According to r2SCAN+rVV10, GaZrSe (Pnma) has a total magnetic moment of 0.00 μB per formula unit. At the r²SCAN level, tetragonal Sc2WMn6 intermetallic (#141) shows a net moment of 0.00 μB per formula unit. At the r2SCAN+rVV10 level, monoclinic Hg3SbI3 (#6) shows a total magnetic moment of 0.00 μB/formula unit. At the r²SCAN level, tetragonal Zr6PdZn intermetallic (#139) shows a net moment of 0.00 μB/formula unit. At the vdW-DF3-opt2 level, Heusler Ni2MnSn (Fm-3m) shows a net moment per formula unit of 4.0 μB. According to r²SCAN, tetragonal technetium aluminum silicide TcAlSi (#107) has a magnetic moment per formula unit of 0.00 μB. At the r²SCAN level, hexagonal gadolinium indate (#194) shows a total spin moment of 0.00 μB per formula unit. At the r2SCAN+rVV10 level, rhombohedral Y3CuAs2O2 (#160) shows a net magnetic moment of 0.00 μB/formula unit. According to TM, PtNi2Ga (P4/mmm) has a magnetic moment of 0.82 μB per formula unit. At the r²SCAN level, tetragonal Y12Ni2Sn3 intermetallic (#139) shows a magnetic moment of 0.00 μB/formula unit. According to optB86b-vdW, orthorhombic chromium manganese phosphide CrMnP2 (#31) has a net moment of 1.30 μB per formula unit. At the r²SCAN level, Rb2AgVS4 (Fddd) shows a total spin moment per formula unit of 0.00 μB.